Computed values

amorphous Se-Si-Sb-As (25 at.% Si, 10 at.% Sb and 7 at.% As, balance Se) was studied in r2SCAN+rVV10 (remark: a learned potential made the glass), where its vibrational entropy at 300 K equals 4.45 k_B per atom and its zero-point energy equals 35.4 meV/atom.
amorphous Se-Ge-Sb-Te (21 at.% Ge, 10 at.% Sb and 9 at.% Te, balance Se) was studied in r2SCAN+rVV10 (remark: a learned potential made the glass), where its vibrational entropy at 300 K equals 5.06 k_B per atom and its zero-point energy equals 25.9 meV/atom.
Cs$_3$AgF$_7$ (P4/mbm, tetragonal) was studied in DFT (r2SCAN), where its energy above hull equals 0.0 meV/atom, its cohesive energy equals 3.19 eV/atom, its states at Fermi level equals 0.49 per eV per atom, its unenhanced Sommerfeld coefficient equals 12.8 mJ/(mol K²) and its density equals 4.69 g/cm³.
Sc$_3$Se$_2$ (Pnma, orthorhombic) was studied in DFT (r2SCAN), where its energy above hull equals 20 meV/atom, its cohesive energy equals 4.88 eV/atom, its states at Fermi level equals 0.39 per eV per atom, its unenhanced Sommerfeld coefficient equals 4.55 mJ/(mol K²) and its density equals 4.87 g/cm³.
Within DFT (r2SCAN), BiSc2TeO8 (Cmmm) is found to have an energy above hull of 72 meV/atom, a cohesive energy of 5.18 eV/atom, a states at Fermi level of 0.10 per eV per atom, an unenhanced Sommerfeld coefficient of 2.8 mJ/(mol K²), a density of 6.08 g/cm³ and a formation energy with spin-orbit coupling of -2.184 eV/atom.
Ba$_2$Mg$_2$CuP$_3$ (P6$_3$/mmc, hexagonal) was studied in DFT (r2SCAN), where its isochoric heat capacity (50 K) equals 55.2 J/(mol K), its isochoric heat capacity (100 K) equals 117.6 J/(mol K), its isochoric heat capacity (200 K) equals 169.6 J/(mol K), its isochoric heat capacity (298 K) equals 184.8 J/(mol K), its isochoric heat capacity (600 K) equals 196.0 J/(mol K) and its isochoric heat capacity (1000 K) equals 198.4 J/(mol K).
Within DFT (r2SCAN), Ni2Al3 with In on 6 of 12 Al sites (remark: it fails the test of stability) is found to have a volume change on forming from the elements of -8.19 %, a heat of formation of -0.404 eV/atom and an energy above competing phases of 0.063 eV/atom.
Co$_3$Ag$_2$Al (C2/m, monoclinic) was studied in PBEsol+DMFT, where its electronic heat capacity coefficient γ equals 107.58 mJ/(mol K²).
NbSe (Pmc2$_1$, orthorhombic) was studied in PET-MAD, harmonic, at constant volume, on a structure that the potential relaxed and DFT didn't, where its harmonic heat capacity at 298 K by a learned potential equals 46.8 J/(mol K).
K$_6$CdTe$_4$ (P6$_3$mc, hexagonal) was studied in r2SCAN+rVV10, where its vibrational entropy (50 K) equals 107 J/(mol K), its vibrational entropy (100 K) equals 246 J/(mol K), its vibrational entropy (200 K) equals 420 J/(mol K), its vibrational entropy (298 K) equals 527 J/(mol K), its vibrational entropy (600 K) equals 716 J/(mol K) and its vibrational entropy (1000 K) equals 856 J/(mol K).
Within r2SCAN+rVV10, amorphous SiC$_{0.613}$ (mass density 2.555 g cm⁻³) (remark: a learned potential made the glass) is found to have a vibrational entropy at 300 K of 1.60 k_B per atom and a zero-point energy of 86.5 meV/atom.
Within DFT (r2SCAN), Zr$_3$Ni$_4$Si$_4$ (Immm, orthorhombic) (temperature: 2600, phases: both) is found to have a change of enthalpy from crystal to melt at 2600 K, by ab initio dynamics of 468 kJ/mol, a change of volume from crystal to melt at 2600 K, by ab initio dynamics of 8.5 %, a density of the melt at 2600 K, by ab initio dynamics of 5.50 g/cm³, a mean diffusion coefficient of the melt's atoms at 2600 K, by ab initio dynamics of 6.2 10⁻⁵ cm²/s, a density of states at the Fermi level of the melt at 2600 K, by ab initio dynamics of 0.67 per eV and atom and a volume of the crystal at 2600 K, by ab initio dynamics of 15.70 Å³ per atom.